{"compound": "ordered Na₀.₅Li₁.₅Bi", "space_group": "P6₃/mmc", "method": "DFT (r2SCAN)", "unit cell volume (12 atoms) [Å³]": 279.8}
{"compound": "CrV₄Te₄", "space_group": "I4/m", "method": "MACE-MPA-0 (machine-learned potential)", "unit cell volume (Z = 2) [Å³]": 371.5, "volume per atom [Å³]": 20.64}
{"compound": "GaAl5As2P4", "space_group": "Pm", "method": "PET-OMAD-S (machine-learned potential)", "unit cell volume [Å³]": 254.1, "number of atoms in the cell": 12}
{"compound": "Ru₂LaLiO₆", "space_group": "P4/mmm", "method": "SevenNet-l3i5 (machine-learned potential)", "unit cell volume (10 atoms) [Å³]": 123.2, "volume per atom [Å³]": 12.32}
{"compound": "PtPdIr2Si4", "space_group": "Pm", "method": "DFT (PBE)", "unit cell volume [Å³]": 118.5, "number of atoms in the cell": 8}
{"compound": "FeGd₂C₂", "space_group": "C2/m", "method": "DFT (r2SCAN)", "unit cell volume (Z = 4) [Å³]": 324.4}
{"compound": "Zn₄CuPtLa₂", "space_group": "Amm2", "method": "DFT (r2SCAN)", "unit cell volume [Å³]": 311.8, "number of atoms in the cell": 16}
{"compound": "Y4Co16B3C", "space_group": "P-6m2", "method": "DFT (PBE)", "unit cell volume [Å³]": 294.5, "number of formula units Z": 1}
{"compound": "AgNb₂C", "space_group": "R3̄m", "method": "DFT (LDA)", "unit cell volume (hexagonal axes) [Å³]": 174.6, "number of formula units Z": 3}
{"compound": "Al₂Ni", "space_group": "Fm3̄m", "method": "rSCAN", "unit cell volume (Z = 4) [Å³]": 178.2, "volume per atom [Å³]": 14.85}
{"compound": "C10H4Br2N4S4", "space_group": "P21/c", "method": "HSE06+D3(BJ)", "unit cell volume (Z = 2) [Å³]": 719.3, "volume per atom [Å³]": 14.99}
{"compound": "antiperovskite SnCo₃C", "method": "DFT (r2SCAN)", "unit cell volume [Å³]": 55.95, "number of atoms in the cell": 5, "volume per atom [Å³]": 11.19}